First-principles data

KZrNTe (P4/nmm)
functional: r²SCAN
volume: 26.5 Å3/atom